Computed values

When RbCd4As3 [R-3m] is calculated with r2SCAN+rVV10, the distance to the convex hull is 6 meV/atom, the cohesive energy per atom is 2.25 eV per atom, the DOS at the Fermi level is 0.012 per eV per atom, the band-structure Sommerfeld coefficient γ_band is 0.24 mJ/(mol K²) and the mass density is 5.91 g/cm^3.
We ran r²SCAN on Pr8C8Cl5 [P21/c] and found that its distance to the convex hull is 0.0 meV/atom, its DOS at the Fermi level is 0.25 per eV per atom, its band-structure Sommerfeld coefficient γ_band is 12.4 mJ/(mol K²) and its mass density is 5.34 g/cm^3.
When La6SnTe5 [C2/m] is calculated with r2SCAN+rVV10, the distance to the convex hull is 0.0 meV/atom, the cohesive energy per atom is 5.18 eV per atom, the DOS at the Fermi level is 0.53 per eV per atom, the band-structure Sommerfeld coefficient γ_band is 14.9 mJ/(mol K²), the mass density is 6.44 g/cm^3 and the ΔE_f with SOC is -1.726 eV per atom.
We ran r²SCAN on Ba13Mg2 [P-1] and found that its distance to the convex hull is 21 meV/atom, its cohesive energy per atom is 1.99 eV per atom, its DOS at the Fermi level is 0.83 per eV per atom, its band-structure Sommerfeld coefficient γ_band is 29.4 mJ/(mol K²) and its mass density is 3.34 g/cm^3.
We ran r²SCAN on Pd2Si [P4/nmm] and found that its distance to the convex hull is 62 meV/atom, its cohesive energy per atom is 4.91 eV per atom, its DOS at the Fermi level is 0.13 per eV per atom, its band-structure Sommerfeld coefficient γ_band is 0.90 mJ/(mol K²) and its mass density is 9.14 g/cm^3. When Pd2Si (P-62m) is measured, the Sommerfeld coefficient is 1.659 mJ/(mol K²) (low-temperature specific heat) and the density is 9.6 g/cm³.
When Ba3MgFe2O9 [P-3m1] is calculated with r2SCAN+U, the distance to the convex hull is 87 meV/atom, the DOS at the Fermi level is 0.27 per eV per atom, the band-structure Sommerfeld coefficient γ_band is 9.6 mJ/(mol K²) and the mass density is 6.11 g/cm^3.
We ran r²SCAN on Cm2Tl3Pb3 [Pmmm] and found that its distance to the convex hull is 0.0 meV/atom, its cohesive energy per atom is 3.11 eV per atom, its DOS at the Fermi level is 0.52 per eV per atom, its band-structure Sommerfeld coefficient γ_band is 1.49 ×10⁻⁴ k_B/K per atom, its mass density is 12.74 g/cm^3 and its net magnetic moment is 0.00 μB per formula unit.
When Hf3Pd2Al7 [R-3m] is calculated with r²SCAN, the distance to the convex hull is 32 meV/atom, the cohesive energy per atom is 5.01 eV per atom, the DOS at the Fermi level is 0.26 per eV per atom, the band-structure Sommerfeld coefficient γ_band is 7.4 mJ/(mol K²), the mass density is 7.84 g/cm^3 and the ΔE_f with SOC is -0.643 eV per atom.
When Sc4Ni2CuGa [R-3m] is calculated with r²SCAN, the distance to the convex hull is 23 meV/atom, the cohesive energy per atom is 4.48 eV per atom, the DOS at the Fermi level is 0.58 per eV per atom, the band-structure Sommerfeld coefficient γ_band is 10.96 mJ/(mol K²) and the mass density is 5.35 g/cm^3.
When Ir6Al2B [Fm-3m] is calculated with r²SCAN, the distance to the convex hull is 87 meV/atom, the cohesive energy per atom is 6.68 eV per atom, the DOS at the Fermi level is 0.45 per eV per atom, the band-structure Sommerfeld coefficient γ_band is 9.45 mJ/(mol K²), the mass density is 16.6 g/cm^3 and the ΔE_f with SOC is -0.412 eV per atom.
We ran r²SCAN on WMnFeGa [F-43m] and found that its distance to the convex hull is 156 meV/atom, its cohesive energy per atom is 4.65 eV per atom, its DOS at the Fermi level is 0.27 per eV per atom, its band-structure Sommerfeld coefficient γ_band is 2.56 mJ/(mol K²), its mass density is 11.4 g/cm^3 and its ΔE_f with SOC is 0.037 eV per atom.
When RhPdPtSn [F-43m] is calculated with r²SCAN, the distance to the convex hull is 91 meV/atom, the cohesive energy per atom is 4.94 eV per atom, the DOS at the Fermi level is 0.36 per eV per atom, the band-structure Sommerfeld coefficient γ_band is 3.40 mJ/(mol K²), the mass density is 13.67 g/cm^3 and the ΔE_f with SOC is -0.300 eV per atom.
When Rb2CaV3F12 [R-3m] is calculated with r2SCAN+U, the distance to the convex hull is 26 meV/atom, the DOS at the Fermi level is 0.19 per eV per atom, the band-structure Sommerfeld coefficient γ_band is 8.3 mJ/(mol K²) and the mass density is 3.37 g/cm^3.
When Y6GaSe3S2 [C2/m] is calculated with r²SCAN, the distance to the convex hull is 1 meV/atom, the cohesive energy per atom is 5.36 eV per atom, the DOS at the Fermi level is 0.35 per eV per atom, the band-structure Sommerfeld coefficient γ_band is 10.0 mJ/(mol K²) and the mass density is 5.33 g/cm^3.
We ran r²SCAN on CuZnGa [F-43m] and found that its distance to the convex hull is 77 meV/atom, its cohesive energy per atom is 2.77 eV per atom, its DOS at the Fermi level is 0.31 per eV per atom, its band-structure Sommerfeld coefficient γ_band is 2.19 mJ/(mol K²) and its mass density is 7.10 g/cm^3.
We ran r²SCAN on La3CoSi3 [P-1] and found that its distance to the convex hull is 64 meV/atom, its cohesive energy per atom is 5.03 eV per atom, its DOS at the Fermi level is 0.51 per eV per atom, its band-structure Sommerfeld coefficient γ_band is 8.40 mJ/(mol K²) and its mass density is 5.71 g/cm^3.
We ran r²SCAN on CrFe3P4 [Pm] and found that its distance to the convex hull is 41 meV/atom, its cohesive energy per atom is 4.32 eV per atom, its DOS at the Fermi level is 0.38 per eV per atom, its band-structure Sommerfeld coefficient γ_band is 7.28 mJ/(mol K²) and its mass density is 6.10 g/cm^3.
We ran r²SCAN on BaIr2Ge2 [I4/mmm] and found that its distance to the convex hull is 0.0 meV/atom, its cohesive energy per atom is 5.50 eV per atom, its DOS at the Fermi level is 0.20 per eV per atom, its band-structure Sommerfeld coefficient γ_band is 2.40 mJ/(mol K²), its mass density is 10.38 g/cm^3 and its ΔE_f with SOC is -0.673 eV per atom.
When Ba3Pt2Ag4 [C2/m] is calculated with r²SCAN, the distance to the convex hull is 40 meV/atom, the cohesive energy per atom is 3.68 eV per atom, the DOS at the Fermi level is 0.32 per eV per atom, the band-structure Sommerfeld coefficient γ_band is 6.66 mJ/(mol K²), the mass density is 8.17 g/cm^3 and the ΔE_f with SOC is -0.434 eV per atom.
When MgSn2Sb2 [Cmc21] is calculated with r2SCAN+rVV10, the distance to the convex hull is 140 meV/atom, the cohesive energy per atom is 2.90 eV per atom, the DOS at the Fermi level is 0.21 per eV per atom, the band-structure Sommerfeld coefficient γ_band is 2.45 mJ/(mol K²), the mass density is 5.89 g/cm^3 and the ΔE_f with SOC is -0.028 eV per atom.
When Sr3Ca2Pd2 [C2/m] is calculated with r²SCAN, the distance to the convex hull is 29 meV/atom, the cohesive energy per atom is 2.95 eV per atom, the DOS at the Fermi level is 0.43 per eV per atom, the band-structure Sommerfeld coefficient γ_band is 7.14 mJ/(mol K²) and the mass density is 3.83 g/cm^3.
We ran r²SCAN on TiMnNiAl [F-43m] and found that its distance to the convex hull is 78 meV/atom, its cohesive energy per atom is 4.43 eV per atom, its DOS at the Fermi level is 0.04 per eV per atom, its band-structure Sommerfeld coefficient γ_band is 0.36 mJ/(mol K²) and its mass density is 6.30 g/cm^3.
When RhIrIn2 [Fm-3m] is calculated with r²SCAN, the distance to the convex hull is 49 meV/atom, the cohesive energy per atom is 4.67 eV per atom, the DOS at the Fermi level is 0.57 per eV per atom, the band-structure Sommerfeld coefficient γ_band is 5.40 mJ/(mol K²), the mass density is 13.11 g/cm^3 and the ΔE_f with SOC is -0.320 eV per atom.
When Sc12Ni6Zn [Im-3] is calculated with r²SCAN, the distance to the convex hull is 37 meV/atom, the cohesive energy per atom is 4.41 eV per atom, the DOS at the Fermi level is 0.93 per eV per atom, the band-structure Sommerfeld coefficient γ_band is 41.6 mJ/(mol K²) and the mass density is 4.43 g/cm^3.
When Ca3Zn9Ga2 [Immm] is calculated with r²SCAN, the distance to the convex hull is 52 meV/atom, the cohesive energy per atom is 2.09 eV per atom, the DOS at the Fermi level is 0.34 per eV per atom, the band-structure Sommerfeld coefficient γ_band is 11.2 mJ/(mol K²) and the mass density is 5.51 g/cm^3.
We ran r²SCAN on Ca3Ag3In8 [Immm] and found that its distance to the convex hull is 18 meV/atom, its cohesive energy per atom is 2.82 eV per atom, its DOS at the Fermi level is 0.24 per eV per atom, its band-structure Sommerfeld coefficient γ_band is 8.0 mJ/(mol K²) and its mass density is 6.65 g/cm^3.
We ran r²SCAN on Mg3Au4 [I4/mmm] and found that its distance to the convex hull is 8 meV/atom, its cohesive energy per atom is 3.24 eV per atom, its DOS at the Fermi level is 0.27 per eV per atom, its band-structure Sommerfeld coefficient γ_band is 4.41 mJ/(mol K²), its mass density is 11.67 g/cm^3 and its ΔE_f with SOC is -0.549 eV per atom.
When BaRhZn4 [Pmma] is calculated with r²SCAN, the distance to the convex hull is 66 meV/atom, the cohesive energy per atom is 2.53 eV per atom, the DOS at the Fermi level is 0.50 per eV per atom, the band-structure Sommerfeld coefficient γ_band is 7.14 mJ/(mol K²) and the mass density is 6.76 g/cm^3.
When ScHf3Al8 [R3m] is calculated with r²SCAN, the distance to the convex hull is 6 meV/atom, the cohesive energy per atom is 4.83 eV per atom, the DOS at the Fermi level is 0.37 per eV per atom, the band-structure Sommerfeld coefficient γ_band is 10.4 mJ/(mol K²), the mass density is 6.38 g/cm^3 and the ΔE_f with SOC is -0.511 eV per atom.
When Ni12IrPt3 [P4/mmm] is calculated with r²SCAN, the distance to the convex hull is 10 meV/atom, the cohesive energy per atom is 5.06 eV per atom, the DOS at the Fermi level is 1.26 per eV per atom, the band-structure Sommerfeld coefficient γ_band is 47.4 mJ/(mol K²), the mass density is 12.99 g/cm^3 and the ΔE_f with SOC is -0.060 eV per atom.
We ran r²SCAN on LaMg3 [P63/mmc] and found that its distance to the convex hull is 58 meV/atom, its cohesive energy per atom is 2.36 eV per atom, its DOS at the Fermi level is 0.90 per eV per atom, its band-structure Sommerfeld coefficient γ_band is 8.44 mJ/(mol K²) and its mass density is 3.19 g/cm^3. Experimentally, LaMg3 (Fm-3m) has a Sommerfeld coefficient of 3.7 mJ/(mol K²) (specific heat).
When Y4Zn3Ga [R-3m] is calculated with r²SCAN, the distance to the convex hull is 15 meV/atom, the cohesive energy per atom is 3.43 eV per atom, the DOS at the Fermi level is 0.86 per eV per atom, the band-structure Sommerfeld coefficient γ_band is 16.16 mJ/(mol K²) and the mass density is 5.69 g/cm^3.